First-principles data

Task: estimate the r2SCAN+SOC result for Y2WO6 [P4_2/mnm, tetragonal].
Answer: spin splitting ΔEVB 0.00 meV, valence-band spin-splitting constant 0.00 eV Å, spin splitting of the conduction band 0.00 meV and spin-splitting coefficient αCB 0.00 eV Å

Q: What does r²SCAN give for SrRh6GeAs3 [P-6m2, hexagonal]?
A: The bare intraband plasma frequency ħω_p is 3.13 eV, the lowest unscreened intraband plasma energy over electric-field directions is 3.07 eV, the lowest plasmon energy ħω_pl is 18.47 eV, the solar absorptance at zero transmittance is 46 %, the luminous transmittance T_lum for a 10 nm thin film is 21 % and the width of the photon-energy range with hyperbolic dispersion is 0.00 eV.

Q: What does r2SCAN+U give for BiMn3(BO3)4 [C2, monoclinic]?
A: The average QTAIM atomic volume of Bi is 17.0 Å³, the average QTAIM atomic volume of Mn is 8.0 Å³, the average QTAIM atomic volume of B is 1.5 Å³ and the average QTAIM atomic volume of O is 13.2 Å³.

Task: estimate the r²SCAN result for Ca6RhAu5 [Immm].
Answer: bare intraband plasma frequency ħω_p 5.59 eV, lowest unscreened intraband plasma energy over electric-field directions 5.48 eV, lowest plasmon energy ħω_pl 10.77 eV, plasmonic quality factor −ε1/ε2 at 633 nm 1.0, solar absorptance at zero transmittance 32 % and luminous transmittance T_lum for a 10 nm thin film 47 %

Task: estimate the r²SCAN result for FeNiCu2 [P4mm, tetragonal].
Answer: d(log moment)/d(log volume) 0.51 and incompressibility K 174 GPa

Task: estimate the PBEsol result for SrCa2N2 [P-3m1].
Answer: atomic volume 18.1 Å3/atom

Q: What does r2SCAN+rVV10 give for the (100) surface of SrBi2Ta2O9 [I4/mmm]?
A: The surface energy per unit area is 1.27 J/m².

Q: What does r2SCAN+rVV10 give for In2Sn3F8 [C2/c, monoclinic]?
A: The valence-band separation Ev1 − Ev2 is 0.09 eV.

Q: What does r²SCAN give for CsC4O2N2H3S [C2/m, monoclinic]?
A: The electron band mass is 5.40 m_e.

Q: What does r2SCAN+rVV10 give for HfNbMo2N4 [P3m1, trigonal]?
A: The computed band-gap energy is 0.00 eV.

Task: estimate the Boltzmann equation in r2SCAN result for 3R-CuRhO2.
Answer: fractional contribution of intermode tunnelling to κph at room temperature from the phonon Boltzmann equation in r2SCAN 0.10 %, lattice thermal conductivity anisotropy ratio κ_max/κ_min at room temperature (BTE, r2SCAN) 1.01, lowest directional κL at room temperature (r2SCAN) 77.5 W/(m·K), average phonon linewidth-to-frequency ratio at room temperature from the Boltzmann transport equation with r2SCAN 0.60 % and average lattice thermal conductivity at room temperature from the Boltzmann transport equation with r2SCAN 77.63 W/(m·K)

Q: What does r²SCAN give for Ni2Zn3Sn2 [P6_3/mmc, hexagonal]?
A: The plasma frequency is 5.72 eV, the root-mean-square Fermi velocity is 8.65 ×10⁵ m/s, the ρλ is 13.3 ×10⁻¹⁶ Ω m², the lowest plasma frequency ωp is 4.37 eV, the ωp,max is 6.28 eV and the best-axis ρλ is 11.0 ×10⁻¹⁶ Ω m².

Task: estimate the r2SCAN+rVV10 result for Ba2ZnScSe5 [Cmc2_1, orthorhombic].
Answer: electric field gradient Vzz at Zn 3.21 ×10²¹ V/m², electric field gradient asymmetry η at the zinc nucleus 0.20, absolute value of eQV_zz/h at the zinc nucleus 9.46 MHz, frequency of the uppermost Zn NQR line 2.82 MHz, electric field gradient Vzz at Sc 1.43 ×10²¹ V/m² and electric field gradient asymmetry η at the scandium nucleus 0.88

Q: What does r²SCAN give for Ti3Sn7O20 [Cmmm, orthorhombic] (at 600 K)?
A: The lattice thermal conductivity along the a axis within a single 100 nm grain is 5.7 W/(m·K), the lattice thermal conductivity along the b axis within a single 100 nm grain is 5.3 W/(m·K) and the c-axis lattice thermal conductivity of a single 100 nm grain is 6.0 W/(m·K).

Q: What does r²SCAN give for Sr2NiPt4Si3 [P-4m2, tetragonal]?
A: The atomic volume is 18.2 Å3/atom.

Q: What does r²SCAN give for Hf4Ni3Ir [Pm, monoclinic]?
A: The average QTAIM atomic volume of Hf is 14.1 Å³, the average QTAIM atomic volume of Ni is 17.5 Å³ and the average QTAIM atomic volume of Ir is 24.3 Å³.

Q: What does r2SCAN+U give for SrCaMnGaO5 [C2]?
A: The shortest Ga–O distance is 1.82 Å, the shortest Mn–O distance is 1.91 Å, the shortest Ca–O distance is 2.32 Å and the shortest Sr–O distance is 2.48 Å.

Task: estimate the r2SCAN+SOC result for holes in PtS4F [P-1, triclinic].
Answer: thermoelectric power (TEP) at 900 K with doping of 1e+18 per cubic centimetre 745 μV K⁻¹, thermoelectric power (TEP) at 900 K with doping of 1e+19 per cubic centimetre 547 μV K⁻¹, thermoelectric power (TEP) at 900 K with doping of 1e+20 per cubic centimetre 350 μV K⁻¹ and thermoelectric power (TEP) at 900 K with doping of 1e+21 per cubic centimetre 165 μV K⁻¹

Q: What does r2SCAN+U+rVV10 give for CrGe2F6 [C2/c, monoclinic]?
A: The m*_DOS (electrons) is 10 m_e, the Nc at room temperature is 8e+20 cm⁻³, the energy difference from the first conduction band to the next with the same spin is 0.00 eV, the effective mass of a hole (m*h) is 48 m_e, the mdh* is 14 m_e and the effective density of states in the valence band at room temperature is 1.4e+21 cm⁻³.

Q: What does r2SCAN+rVV10 give for Be4Sb5I [I-4, tetragonal]?
A: The shear modulus of elasticity is 34 GPa and the modulus of elasticity in tension is 83 GPa.

Task: estimate the r²SCAN result for NiPd4In5 [P4/mmm, tetragonal].
Answer: shortest Ni–In distance 2.73 Å and shortest Pd–In distance 2.82 Å

Q: What does r2SCAN+rVV10 give for Ba2AgO3 [Immm, orthorhombic]?
A: The ΔEf is -2.11 eV per atom.

Q: What does r²SCAN give for K2NaPbF8 [P2/m, monoclinic]?
A: The mean atoms-in-molecules (AIM) charge on K is 0.90 e, the mean atoms-in-molecules (AIM) charge on Na is 0.92 e, the mean atoms-in-molecules (AIM) charge on Pb is 2.49 e and the mean atoms-in-molecules (AIM) charge on F is -0.65 e.

Q: What does r2SCAN+rVV10 give for AgTeSe3 [C2/m, monoclinic]?
A: The ΔEf is 0.02 eV per atom.